First-principles data

compound  symmetry  method  result
monoclinic tin sesquioxide  P21/c  r2SCAN+rVV10  unit-cell volume 276.7 Å³; number of atoms in the cell 20
rhombohedral Ba4ZrO6  R-3c  r2SCAN  volume of the unit cell (hexagonal axes) 1214 Å³; number of atoms in the cell 66
trigonal Sc2S2Te  P-3m1  PBEsol  unit-cell volume (5 atoms) 110.5 Å³
monoclinic TaNbAsP  Pc  r2SCAN  cell volume V 133.2 Å³; number of formula units Z 2; volume per atom 16.66 Å³
rhombohedral NaErSe2  R-3m  r2SCAN  cell volume V (hexagonal axes, 12 atoms) 301.8 Å³
rhombohedral Ba10N5Br4Cl  R-3m  r2SCAN+rVV10  conventional cell volume (hexagonal axes) 1709 Å³; number of formula units Z 3
3R-MoSSe  R3m  LDA  volume of the conventional unit cell (hexagonal axes, 9 atoms) 164.4 Å³
W3Te2Se4  P-6m2  r2SCAN+rVV10  volume of the conventional unit cell (9 atoms) 206.0 Å³; volume per atom 22.89 Å³
orthorhombic Cd3SeS2  Imm2  r2SCAN+D3(BJ)  unit-cell volume 312.9 Å³; number of formula units Z 2
Magnéli phase V5O9  P-1  r2SCAN+rVV10  volume of the unit cell (Z = 2) 276.9 Å³
orthorhombic PdAu3  Pmmn  r2SCAN  conventional cell volume 134.9 Å³; number of atoms in the cell 8
monoclinic InGaSe2I2  Cm  LDA  unit cell volume 373.3 Å³; number of formula units Z 2; volume per atom 31.11 Å³
monoclinic magnesium tungstate  C2/m  r2SCAN+rVV10  cell volume V 524.6 Å³; number of atoms in the cell 48
alpha-PbO2-type GeO2  Pbcn  PET-OMat-S (machine-learned potential)  volume of the unit cell (Z = 4) 114.6 Å³
CaGa2Se2Te2  Cccm  r2SCAN  cell volume (28 atoms) 808.9 Å³
RbAlC2O6  R-3  r2SCAN  cell volume (hexagonal axes) 365.5 Å³; number of atoms in the cell 30